crystal & space group & case & theory & result \\
\hline
wollastonite (CaSiO3) & P-1 & (10-1) surface, ending in O (out of Ca2O) over 2 Ca (out of Ca2O) and O & DFT-r2SCAN & outward shift δz of outer O atoms with respect to mid-slab -0.12 Å \\
A-phase vanadium dioxide & No. 130 & (001)-oriented surface, VO₂ termination above VO₂ & r²SCAN+U & outward shift δz of outer V atoms with respect to mid-slab -0.07 Å \\